First-principles data

Calculations on hexagonal SrPdP [#194] with r2SCAN yield a density of 5.65 g/cm³, an energy above competing phases of -50 meV/atom, a cohesive energy of 4.21 eV/atom and a states at Fermi level of 0.46 per eV per atom.
With PBE, we obtain for ScCrV2O6 [C2/c] a density of 4.21 g/cm³, an energy above competing phases of 118 meV/atom and a cohesive energy of 6.17 eV/atom.
Calculations on CsScMo2O8 [P-3m1] with r2SCAN yield a density of 3.46 g/cm³, an energy above competing phases of -35 meV/atom and a cohesive energy of 5.82 eV/atom.
With r2SCAN+rVV10, we obtain for monoclinic tin thiohypodiphosphate [#15] a density of 3.28 g/cm³ and a cohesive energy of 3.66 eV/atom. In experiments on Sn2P2S6 (monoclinic, second modification), the density is 3.6 g/cm³.
Calculations on monoclinic NaMnF4 [#14] with r2SCAN+U yield a density of 3.32 g/cm³ and an energy above competing phases of -26 meV/atom.
With r2SCAN, we obtain for NaAu2Bi [Fm-3m] a density of 12.00 g/cm³, an energy above competing phases of 129 meV/atom, a cohesive energy of 2.71 eV/atom and a states at Fermi level of 0.32 per eV per atom.
With r2SCAN, we obtain for hexagonal ThPdPb [#189] a density of 12.28 g/cm³, an energy above competing phases of 154 meV/atom, a cohesive energy of 4.95 eV/atom and a states at Fermi level of 0.51 per eV per atom.
With r2SCAN+rVV10, we obtain for antifluorite rubidium oxide a density of 4.14 g/cm³, an energy above competing phases of -153 meV/atom and a cohesive energy of 2.63 eV/atom. In experiments on it, the density is 4 g/cm³ and the cohesive energy is 177.8 kcal/mol.
Calculations on tetragonal Pd2CuZn [#123] with r2SCAN yield a density of 10.51 g/cm³, an energy above competing phases of 9 meV/atom and a states at Fermi level of 0.17 per eV per atom.
With PBE, we obtain for hexagonal SmPt2Al3 [#191] a density of 9.50 g/cm³, an energy above competing phases of 51 meV/atom and a states at Fermi level of 0.43 per eV per atom.
With r2SCAN+rVV10, we obtain for wurtz-kesterite Li2ZnSnSe4 a density of 4.36 g/cm³, an energy above competing phases of -15 meV/atom and a cohesive energy of 3.33 eV/atom. As measured, Li2ZnSnSe4 (Pc) has a density of 4.362 g/cm³ (monoclinic, calculated from X-ray cell).
Calculations on hexagonal Ba2GaSi3 [#191] with r2SCAN yield a density of 4.60 g/cm³, an energy above competing phases of 20 meV/atom, a cohesive energy of 3.97 eV/atom and a states at Fermi level of 0.45 per eV per atom.